Calculated properties

formula; space group; system; theory; remark; result
potassium magnesium antimonide KMg4Sb3; R-3m, rhombohedral; biaxial ε_∥ = +3%, (0001) plane; optB88-vdW; -; computed band gap 0.50 eV
ordered NbW0.2Mo0.8; P4/mmm, tetragonal; -; DFT-r2SCAN; -; "elastic constant (C11) 395 GPa; elastic constant (C12) 149 GPa; elastic constant (C13) 150 GPa; elastic constant (C33) 396 GPa; elastic constant (C44) 57.7 GPa; elastic constant (C66) 56.8 GPa"
B2 PdCu; Pm-3m, cubic; substitutional Bi on the Pd site (Bi_{Pd}), substituted fraction x = 1/16; DFT-PBEsol; -; substitution energy 0.08 eV
In (indium); Fddd, orthorhombic; -; DFT-r2SCAN; -; "elastic constant (C44) 3.5 GPa; elastic constant (C55) 7.4 GPa; elastic constant (C66) 5.8 GPa"
cerium ruthenium boride CeRu3B2; P6/mmm, hexagonal; -; DFT-r2SCAN; -; "electrons per atom (filled shells, Ce 5d) 2.3; band centre from the Fermi level (filled shells, Ce 5d) -2.57 eV; electrons per atom (filled shells, Ce 4f) 1.1; band centre from the Fermi level (filled shells, Ce 4f) -0.87 eV; electrons per atom (filled shells, Ru 4d) 7.2; band centre from the Fermi level (filled shells, Ru 4d) -2.59 eV"
MgZrPd2Bi2 intermetallic; I-42d, tetragonal; -; DFT-r2SCAN; -; "rms displacement at 298 K (Mg, c) 0.107 Å; rms displacement at 298 K (Mg, perpendicular to c) 0.111 Å; rms displacement at 298 K (Zr, c) 0.077 Å; rms displacement at 298 K (Zr, perpendicular to c) 0.076 Å; rms displacement at 298 K (Pd, c) 0.087 Å; rms displacement at 298 K (Pd, perpendicular to c) 0.086 Å"
potassium indium iodide K5InI6; C2/m, monoclinic; -; r2SCAN+rVV10; -; "nearest neighbours (In–I) 3.49 Å; nearest neighbours (K–I) 3.49 Å"
Sc5ZrAl6 intermetallic; Immm, orthorhombic; -; DFT-r2SCAN; -; "interband ε2 (0.5 eV) 33; interband ε2 (0.75 eV) 23; interband ε2 (1 eV) 25; interband ε2 (1.25 eV) 24; interband ε2 (1.5 eV) 31; interband ε2 (2 eV) 29"
V7Cr; I4/mmm; +1.5% biaxial strain in the (001) plane; PET-MAD-S 1.6 (machine-learned potential); -; lowest optical phonon at the zone centre (negative if imaginary) 150.4 cm⁻¹
O0.6667Hf0.1667Si0.1667 glass; -; substitutional P on the Si site (P_{Si}), averaged over sites; DFT-HSE06; "this method failed its lab check; a learned potential made the glass"; effective correlation energy U (charge 0) -2.27 eV
ZrIr; Cmcm; (010) surface, sites: 1; RPA, on RPBE's structures; -; adsorption energy of H in the RPA -0.84 eV
CaB2HfO6; R-3c, rhombohedral; -; SevenNet-l3i5 (machine-learned potential); without LO-TO splitting; highest zone-center phonon 1201 cm⁻¹
barium magnesium gold silicide Ba2MgAu6Si; R-3m, rhombohedral; -; DFT-r2SCAN; -; computed band gap 0.00 eV
Fe5Ga3 intermetallic; Cmmm, orthorhombic; (010) facet, Ga termination above 2 Fe and, on the other side, Fe3Ga termination above Ga; DFT-r2SCAN; -; "mean surface energy 1.72 J/m²; mean tensile surface stress averaged over directions 2.3 N/m"
scandium platinum silicide ScPtSi3; P2/m, monoclinic; -; DFT-r2SCAN; -; "states at Fermi level with spin-orbit coupling 0.25 per eV per atom; cohesive energy with spin-orbit coupling 5.31 eV/atom"
strontium platinum gallium germanide Sr3PtGa3Ge2; P-62m, hexagonal; -; DFT-r2SCAN; -; states at Fermi level with spin-orbit coupling 0.35 per eV per atom
barium zinc ruthenium oxide Ba3ZnRu2O9; P-3m1, trigonal; T = 300 K; DFT-r2SCAN; -; "lattice thermal conductivity 4.3 W/(m K); isotopically pure lattice thermal conductivity 4.3 W/(m K); lattice thermal conductivity in 100 nm grains 3.3 W/(m K); lattice thermal diffusivity 1.6 mm²/s; isochoric heat capacity 2.61 MJ/(m³ K); heat capacity weighted anharmonic linewidth percent of frequency 2.0"
Ni5PdAl2 intermetallic; I4/mmm, tetragonal; -; DFT-HSE06; -; "density of states within about 0.2 eV of the Fermi level 0.216 states/eV per atom; spin polarisation near the Fermi level 9.35 %; largest spin moment on one atom 0.624 μB"
bismuth cobalt oxide Bi3CoO7; Ama2, orthorhombic; -; r2SCAN+U shifted to the HSE06 gap; -; "refractive index at long wavelengths 2.73; electronic permittivity 7.43; refractive index at 589 nm 2.47; birefringence at long wavelengths 0.177; birefringence at 589 nm 0.680; onset of direct absorption at 1 per μm 1.41 eV"
ilmenite-type ZnSnO3; R-3; -; DFT-r2SCAN; -; "electron Frohlich coupling 1.14; electron polaron binding 74 meV; electron polaron mass 0.28 m_e; hole Frohlich coupling 4.45; hole polaron binding 308 meV; mean longitudinal polar phonon 64 meV"
MgAu11 intermetallic; Cmmm, orthorhombic; -; DFT-r2SCAN; -; "permittivity at 633 nm (ε1) -13; permittivity at 633 nm (ε2) 3.2"
La3CuSiS7; P63; -; DFT-r2SCAN; -; "powder d 1.79 pm/V; largest d with pump and harmonic polarised alike 2.09 pm/V; Miller ratio 0.011 pm/V"
potassium cerium neptunium selenide K3CeNp2Se6; C2/m, monoclinic; -; r2SCAN+rVV10; -; magnetic moment 0.75 μB per atom
Pd2Pt intermetallic; I4/mmm, tetragonal; -; DFT-r2SCAN; -; "nearest neighbours (Pd–Pd) 2.76 Å; nearest neighbours (Pt–Pt) 2.76 Å"